DFT-HSE06 run on MoTeSe (R3m, No. 160) finished: computed band gap = 1.17 eV
DFT-HSE06 run on Sc3AgS (Pnma) finished: computed band gap = 0.00 eV
DFT-r2SCAN run on ScZr2Si2 (P4/mbm, No. 127) finished: computed band gap = 0.00 eV
DFT-r2SCAN run on Y2NiIn2Sn4 (Cmmm) finished: computed band gap = 0.00 eV
DFT-HSE06 run on CoFeO(BO3) warwickite finished: computed band gap = 2.18 eV
LDA (VWN) run on BeZn2CdS4 (P-42m, No. 111) finished: computed band gap = 1.96 eV
DFT-HSE06 run on AsPO4 (Cmcm, No. 63) finished: computed band gap = 5.19 eV
DFT-HSE06 run on Yb2PdWO6 (C2/m, No. 12) finished: computed band gap = 0.00 eV